RbK3Na2Al2H12 (No. 224); r2SCAN; total spin moment 0.00 μB per formula unit
Na14Cd3Sb4O20 (No. 1); r2SCAN; magnetic moment per formula unit 0.00 μB
Sr3Pd4Sb4 (Immm); r2SCAN+rVV10; net magnetic moment per formula unit 0.00 μB
ArXe35 (No. 187); rev-vdW-DF2; magnetic moment per formula unit 0.00 μB
Sc5Co4Ga intermetallic (No. 123); r2SCAN (remark: other calculations of this phase find no net moment); net magnetic moment per formula unit 1.59 μB
CeRu2Si2 (I4/mmm); r2SCAN; net moment 0.97 μB/formula unit
zirconium vanadium iodide ZrVI6 (No. 162); rVV10 (remark: not the ground state); total spin moment per formula unit 3.00 μB
HfFeBC (No. 129); OFR2 (remark: not the ground state); total spin moment 1.23 μB per formula unit
NiHf31O64 (Cmm2); r2SCAN; magnetic moment 0.00 μB/formula unit
silicon diiodide (No. 166); r2SCAN+D4; net magnetic moment 0.00 μB per formula unit
sodium lithium fluoride NaLi4F5 (No. 12); r2SCAN; magnetic moment per formula unit 0.00 μB
Rh5Si3 (Pbam); PBEsol; magnetic moment 0.00 μB/formula unit
niobium germanide NbGe3 (No. 136); r2SCAN; total magnetic moment 0.00 μB/formula unit
lithium sodium sulfate (No. 82); r2SCAN; total spin moment 0.00 μB/formula unit
RbKMoCl4Br2 (No. 5); HSE06 (remark: another spin order may be lower); net moment per formula unit 2.00 μB
Sr3HfFe2O9 (P4/mmm); PBEsol (remark: another spin order may be lower); total spin moment per formula unit 6.58 μB
B3 zinc(II) oxide; r2SCAN; total spin moment 0.00 μB per formula unit
aluminum titanium niobium oxide AlTiNbO6 (No. 79); r2SCAN; magnetic moment 0.00 μB/formula unit
CdGeN2 (Pna21); HSE06; magnetic moment 0.00 μB per formula unit
La2Co3Si2 (P21/c); PBE; magnetic moment 0.47 μB per formula unit
LaCrCl3F3 (No. 42); optPBE-vdW (remark: another spin order may be lower); magnetic moment 3.00 μB per formula unit
ZrMn6Ga6 intermetallic (No. 44); r2SCAN; magnetic moment 0.00 μB per formula unit
yttrium iridium silicide Y4IrSi3 (No. 25); r2SCAN (remark: the magnetic order is undecided); magnetic moment 0.42 μB per formula unit
Mn2Ni2SiAs (No. 26); r2SCAN; total spin moment 7.0 μB/formula unit
SrIn3 intermetallic (No. 194); r2SCAN; total spin moment 0.00 μB/formula unit
MnI2·2H2O (No. 25); r2SCAN+rVV10; total magnetic moment per formula unit 0.00 μB
manganese zirconium niobium oxide MnZrNb2O8 (No. 3); r2SCAN+U; net magnetic moment 0.00 μB/formula unit
lithium iron(III) oxide (No. 66); r2SCAN; magnetic moment 0.00 μB per formula unit
Hf4Au2Zn intermetallic (No. 65); r2SCAN; total magnetic moment 0.00 μB per formula unit
iron(III) antimonate (No. 65); r2SCAN (remark: other calculations of this phase find no net moment); net moment 5.00 μB per formula unit
potassium calcium scandium sulfide K2CaSc2S5 (No. 11); r2SCAN+rVV10; magnetic moment per formula unit 0.00 μB
calcium manganese germanide CaMn2Ge2 (No. 139); r2SCAN; net moment 0.00 μB/formula unit